Calculated properties

Q: What does r2SCAN+rVV10 give for SbI5F6 (space group P-1, no. 2)?
A: The convex hull distance ΔE_hull is 0.0 meV atom⁻¹, the atomisation energy per atom is 2.73 eV atom⁻¹, the density ρ is 4.68 g/cc and the SOC-corrected formation energy is -1.444 eV atom⁻¹.

Task: estimate the r2SCAN+U+rVV10 result for Na3Tl3VI8 (space group R-3m, no. 166).
Answer: convex hull distance ΔE_hull 42 meV atom⁻¹, density ρ 5.04 g/cc and SOC-corrected formation energy -0.950 eV atom⁻¹

Q: What does r²SCAN give for NaAlSiS4 (space group Cmcm, no. 63)?
A: The convex hull distance ΔE_hull is 44 meV atom⁻¹, the atomisation energy per atom is 4.15 eV atom⁻¹ and the density ρ is 2.21 g/cc.

Task: estimate the r2SCAN+rVV10 result for C17H11Cl3N2O3 (space group P-1, no. 2).
Answer: convex hull distance ΔE_hull 299 meV atom⁻¹, atomisation energy per atom 5.15 eV atom⁻¹ and density ρ 1.68 g/cc

Q: What does r2SCAN+rVV10 give for Bi4As2S3 (space group P-3m1, no. 164)?
A: The convex hull distance ΔE_hull is 60 meV atom⁻¹, the atomisation energy per atom is 3.05 eV atom⁻¹, the density ρ is 7.57 g/cc and the SOC-corrected formation energy is -0.106 eV atom⁻¹.

Q: What does r2SCAN+rVV10 give for C5H9Br4FeN2 (space group P21, no. 4)?
A: The convex hull distance ΔE_hull is 167 meV atom⁻¹, the atomisation energy per atom is 4.10 eV atom⁻¹ and the density ρ is 2.58 g/cc.

Task: estimate the r²SCAN result for 84R-silicon carbide (space group R3m, no. 160).
Answer: convex hull distance ΔE_hull 0.0 meV atom⁻¹, atomisation energy per atom 6.44 eV atom⁻¹ and density ρ 3.22 g/cc
Measurements on it find a density of 3.21 g/cm³ (84R). Measurements on SiC (β, F-43m) find a cohesive energy of 1227 kJ/mol, or 6.359 eV per atom (0 K, from formation enthalpies).

Task: estimate the r²SCAN result for PdSbO4 (space group P2/c, no. 13).
Answer: convex hull distance ΔE_hull 43 meV atom⁻¹, atomisation energy per atom 4.01 eV atom⁻¹, density ρ 7.02 g/cc and SOC-corrected formation energy -1.005 eV atom⁻¹

Task: estimate the r2SCAN+rVV10 result for C6H14Cl2N8Sn (space group P21/c, no. 14).
Answer: convex hull distance ΔE_hull 267 meV atom⁻¹, atomisation energy per atom 4.10 eV atom⁻¹, density ρ 1.96 g/cc and SOC-corrected formation energy -0.117 eV atom⁻¹

Task: estimate the r2SCAN+U+rVV10 result for Fe2Cl13 (space group P-1, no. 2).
Answer: convex hull distance ΔE_hull 75 meV atom⁻¹ and density ρ 2.29 g/cc

Task: estimate the r2SCAN+rVV10 result for Ba6Au2Al (space group Fmmm, no. 69).
Answer: convex hull distance ΔE_hull 24 meV atom⁻¹, atomisation energy per atom 3.14 eV atom⁻¹, density ρ 5.47 g/cc and SOC-corrected formation energy -0.386 eV atom⁻¹

Task: estimate the r²SCAN result for Ca2LaSbO6 (space group P21/c).
Answer: convex hull distance ΔE_hull 64 meV atom⁻¹, atomisation energy per atom 5.62 eV atom⁻¹, density ρ 5.18 g/cc and SOC-corrected formation energy -2.851 eV atom⁻¹

Q: What does r2SCAN+rVV10 give for CsAgI2Br6 (space group P1, no. 1)?
A: The convex hull distance ΔE_hull is 68 meV atom⁻¹, the atomisation energy per atom is 2.09 eV atom⁻¹, the density ρ is 4.42 g/cc and the SOC-corrected formation energy is -0.512 eV atom⁻¹.

Task: estimate the r²SCAN result for MgCdPtO4 (space group Imma, no. 74).
Answer: convex hull distance ΔE_hull 0.0 meV atom⁻¹, atomisation energy per atom 4.37 eV atom⁻¹, density ρ 7.72 g/cc and SOC-corrected formation energy -1.547 eV atom⁻¹

Task: estimate the r2SCAN+U result for Ra2Fe(HP2O7)(P2O7) (space group P1).
Answer: convex hull distance ΔE_hull 0.0 meV atom⁻¹, density ρ 4.82 g/cc and SOC-corrected formation energy -2.616 eV atom⁻¹

Task: estimate the r²SCAN result for ScAm2TaO6 (space group P21/c, no. 14).
Answer: convex hull distance ΔE_hull 0.0 meV atom⁻¹, atomisation energy per atom 6.70 eV atom⁻¹, density ρ 10.28 g/cc and SOC-corrected formation energy -3.317 eV atom⁻¹

Task: estimate the r2SCAN+rVV10 result for CeSn2I8 (space group C2/m, no. 12).
Answer: convex hull distance ΔE_hull 102 meV atom⁻¹, atomisation energy per atom 2.89 eV atom⁻¹, density ρ 4.85 g/cc and SOC-corrected formation energy -0.800 eV atom⁻¹

Q: What does r2SCAN+rVV10 give for NaC3H2O3N3·H2O (space group P-1, no. 2)?
A: The convex hull distance ΔE_hull is 5 meV atom⁻¹, the atomisation energy per atom is 4.88 eV atom⁻¹ and the density ρ is 1.98 g/cc.

Q: What does r²SCAN give for sodium tetratungstate (space group P-1, no. 2)?
A: The convex hull distance ΔE_hull is 0.0 meV atom⁻¹, the atomisation energy per atom is 6.07 eV atom⁻¹, the density ρ is 6.27 g/cc and the SOC-corrected formation energy is -2.321 eV atom⁻¹.
When it is measured, the formation enthalpy is -4146 kJ/mol.

Task: estimate the r²SCAN result for Ag2ZnF8 (space group P21/c, no. 14).
Answer: convex hull distance ΔE_hull 0.0 meV atom⁻¹, atomisation energy per atom 2.86 eV atom⁻¹ and density ρ 4.88 g/cc

Task: estimate the r2SCAN+rVV10 result for C16H12CdN6S4 (space group P21/c).
Answer: convex hull distance ΔE_hull 239 meV atom⁻¹, atomisation energy per atom 4.94 eV atom⁻¹ and density ρ 1.82 g/cc

Q: What does r²SCAN give for BaZrF6 (space group Cmme)?
A: The convex hull distance ΔE_hull is 9 meV atom⁻¹, the atomisation energy per atom is 5.79 eV atom⁻¹ and the density ρ is 4.74 g/cc.

Q: What does r2SCAN+U give for RbCaCeBr6 (space group P-31c, no. 163)?
A: The convex hull distance ΔE_hull is 16 meV atom⁻¹ and the density ρ is 3.39 g/cc.

Task: estimate the r²SCAN result for Na2Al2SnO6 (space group P-31m, no. 162).
Answer: convex hull distance ΔE_hull 57 meV atom⁻¹, atomisation energy per atom 5.19 eV atom⁻¹, density ρ 4.19 g/cc and SOC-corrected formation energy -2.497 eV atom⁻¹

Task: estimate the r²SCAN result for laurionite-type barium hydroxide chloride.
Answer: convex hull distance ΔE_hull 0.0 meV atom⁻¹, atomisation energy per atom 4.47 eV atom⁻¹ and density ρ 4.34 g/cc

Task: estimate the r2SCAN+rVV10 result for VWSe2S2 (space group P-6m2).
Answer: convex hull distance ΔE_hull 21 meV atom⁻¹, atomisation energy per atom 5.01 eV atom⁻¹, density ρ 6.58 g/cc and SOC-corrected formation energy -0.853 eV atom⁻¹

Q: What does r2SCAN+rVV10 give for C13H11N3O (space group P-1, no. 2)?
A: The convex hull distance ΔE_hull is 202 meV atom⁻¹, the atomisation energy per atom is 5.18 eV atom⁻¹ and the density ρ is 1.43 g/cc.

Q: What does r²SCAN give for SrAs2O6 (space group C2/c)?
A: The convex hull distance ΔE_hull is 40 meV atom⁻¹, the atomisation energy per atom is 4.62 eV atom⁻¹ and the density ρ is 4.73 g/cc.

Q: What does r2SCAN+rVV10 give for BaYAgTe2Se (space group Cmcm, no. 63)?
A: The convex hull distance ΔE_hull is 8 meV atom⁻¹, the atomisation energy per atom is 4.51 eV atom⁻¹, the density ρ is 6.16 g/cc and the SOC-corrected formation energy is -1.601 eV atom⁻¹.

Task: estimate the r²SCAN result for CaTm2S4 (space group Pnma, no. 62) (remark: 4f levels left out).
Answer: convex hull distance ΔE_hull 0.0 meV atom⁻¹ and density ρ 5.25 g/cc
Measurements on it find a density of 5.25 g/cm³ (orthorhombic).

Q: What does r²SCAN give for CsAgInF6 (space group Imma, no. 74)?
A: The convex hull distance ΔE_hull is 36 meV atom⁻¹, the atomisation energy per atom is 3.63 eV atom⁻¹ and the density ρ is 4.61 g/cc.

Q: What does r²SCAN give for Na2HoMoO4(PO4) (space group Ibca, no. 73) (remark: 4f levels left out)?
A: The convex hull distance ΔE_hull is 21 meV atom⁻¹ and the density ρ is 4.19 g/cc.